Calculated properties

BS (Fmm2) / HSE06+BSE / binding energy of the lowest direct exciton: 0.361 eV / energy of the lowest bright exciton: 3.816 eV / onset of strong absorption (10 per μm): 3.692 eV / reflectance at 589 nm: 19.99 % / refractive index at 589 nm: 2.617
Ta$_{2}$Mg$_{2}$O$_{7}$ (C2/m), uniaxial strain ∥ [100]: -1% / HSE06+BSE / binding energy of the lowest direct exciton: 1.159 eV / energy of the lowest bright exciton: 4.402 eV / onset of strong absorption (10 per μm): 4.528 eV / reflectance at 589 nm: 10.79 % / refractive index at 589 nm: 1.978
SiO2 (P6322), -1.6% uniaxial strain along [11-20] / HSE06+BSE / binding energy of the lowest direct exciton: 1.385 eV / reflectance at 589 nm: 4.400 % / refractive index at 589 nm: 1.531; vs measured: unstrained SiO2 (quartz, P3121): refractive index = 1.55 (visible range); unstrained SiO2 (α-quartz, P3121): exciton binding energy = 0.6 eV (single crystal, approximate, absorption edge minus first exciton peak)
ScLaO$_{4}$ (Cm) / HSE06+BSE (remark: doubtful) / binding energy of the lowest direct exciton: 1.286 eV / energy of the lowest bright exciton: 3.968 eV